With DFT (r2SCAN), we obtain for Y2Ir3Al9 [Cmcm] an average volume per atom of 17 Å3/atom.
Calculations on NaLiBe2F6 [C2/c] with DFT (r2SCAN) yield a hole effective mass at 20 degrees from the crystallographic a direction of 5.0 m0.
With r2SCAN+rVV10, we obtain for Ba2YAlTe5 [Cmc21] an average volume per atom of 35 Å3/atom.
Calculations on Rb2TeO3 [C2/m] with DFT (r2SCAN) yield a band gap pressure coefficient of -22.1 meV/GPa, a theoretical band-gap deformation potential dE_g/d ln V of 0.50 eV, a theoretical rate of change of the minimum vertical gap with the natural logarithm of volume of 0.19 eV and an inverse volume compressibility of 22.5 GPa.
Calculations on AlSn [P-6m2] with MS-PBEl yield an E_f of 0.1 eV atom⁻¹.
Calculations on the (100) surface of YNbSi [P4/nmm] (11.9 Å film) with MACE-MPA-0 (machine-learned potential) yield an E_surf of 1.6 J m-2.
Calculations on K3VMo3O13·2H2O [C2/m] with DFT (r2SCAN) yield a band gap pressure coefficient of -7.5 meV/GPa, a theoretical band-gap deformation potential dE_g/d ln V of 0.23 eV, a theoretical rate of change of the minimum vertical gap with the natural logarithm of volume of 0.23 eV and an inverse volume compressibility of 30.7 GPa.
Calculations on TmNi2Si2 [I4/mmm] with DFT (r2SCAN) yield an imaginary part of the interband dielectric function at 0.5 eV of 51, an imaginary part of the interband dielectric function at 0.75 eV of 44, an imaginary part of the interband dielectric function at 1 eV of 26, an imaginary part of the interband dielectric function at 1.25 eV of 16, an imaginary part of the interband dielectric function at 1.5 eV of 13 and an imaginary part of the interband dielectric function at 2 eV of 9.6.
Calculations on CoO2 [C2/m] with r2SCAN+U+rVV10 yield a Curie–Weiss θ of -93 K.
Calculations on CaNi4Sn [F-43m] with DFT (r2SCAN) yield a bulk modulus B of 132 GPa.
Calculations on Hf3Tc2In [P4/mmm] with DFT (r2SCAN) yield an E_f of -0.5 eV atom⁻¹.
Calculations on Ga2SbBi [P-4m2] with DFT (r2SCAN) yield a mean nearest-neighbour (NN) spacing of 2.689 Å, an a of 4.411 Å, a lattice parameter c of 6.247 Å and an average distance from the Ga site to its 4 nearest neighbors of 2.703 Å.
Calculations on C on O's site in Ge3O4 [P42/mbc] (site 8h at 0.1 0.62 0) with DD-RSH-CAM (remark: further charges may be stable) yield a trap level Et − Ev (1-/0) of 1.35 eV, a trap depth Ec − Et (1-/0) of 2.52 eV, a trap level Et − Ev (2-/1-) of 1.86 eV and a trap depth Ec − Et (2-/1-) of 2.01 eV.
Calculations on Y2TiRh4Ge3 [P-4m2] with DFT (r2SCAN) yield an unscreened free-electron (Drude) plasma energy of 2.92 eV, a smallest principal value of unscreened ħω_p of 2.05 eV, an energy of the lowest-lying plasmon of 15.28 eV, a solar absorptance αs (opaque) of 47 %, a daylight transmission at 10 nm thickness of 25 % and a hyperbolic window width of 0.00 eV.
With DFT (r2SCAN), we obtain for NbNiSi [Pnma] an imaginary part of the interband dielectric function at 3 eV of 16 and an imaginary part of the interband dielectric function at 5 eV of 11.
Calculations on TaCrZn [R-3m] with DFT (r2SCAN) yield a plasma frequency ωp of 2.05 eV, an rms Fermi velocity ⟨v_F²⟩^(1/2) of 1.95 ×10⁵ m/s, a ρ0 × λ of 25.4 ×10⁻¹⁶ Ω m², a minimum plasma energy ħω_p of 1.79 eV, a maximum plasma frequency of 2.16 eV and a ρ0λ along the best axis of 22.2 ×10⁻¹⁶ Ω m².
Calculations on a MnIr(110) contact to rhombohedral Al2O3(11-23) with r2SCAN+rVV10 with HSE06 band edges (remark: this method failed a lab check: a barrier's change between two metals on one substrate) yield a φBn of 4.24 eV and a φBp of 3.96 eV.
Calculations on a film of VNi3(001) on PtS(101) with r2SCAN+rVV10 yield a shortest distance across the interface of 2.11 Å and an interface dipole potential step ΔV of -0.561 eV.
Calculations on Ba3Ho4O9 [R32] with DFT (r2SCAN) (remark: 4f levels left out) yield a hull distance of 24 meV per atom and a mass density of 7.52 g/cm³.
With PET-OMAD-S (machine-learned potential), we obtain for MgCu2In [Fm-3m] a lowest zone-center optical phonon frequency (negative if imaginary) of 97.71 1/cm.
Calculations on Cu6Zn5Si [Cmmm] with DFT (r2SCAN) yield a NN Cu–Si separation of 2.47 Å and a NN Cu–Zn separation of 2.48 Å.
With DFT (r2SCAN), we obtain for In4Sn5 [C2/m] an elastic tensor component C44 of 18.5 GPa, an elastic tensor component C55 of 18.0 GPa, an elastic tensor component C66 of 13.9 GPa, an elastic tensor component C15 of 0.0 GPa, an elastic tensor component C25 of -0.6 GPa and an elastic tensor component C35 of 0.6 GPa.
With r2SCAN+rVV10, we obtain for MgAl2Se4 on GeS an interlayer adhesion energy of 14.19 meV Å⁻², an interfacial distance of 3.499 Å and a potential step due to the interface dipole of -0.128 eV.
With DFT (r2SCAN), we obtain for Ca2LaGa3 [Cmmm] a hyperbolic window width of 0.00 eV and an average interband contribution to Im(ε) in the 800–2500 nm range of 33.